Computed values

PtS3Se3Sn2 [P3m1], -1% axial strain in the [1-100] direction; r2SCAN+D3(BJ); atomic volume 22.9 A^3/atom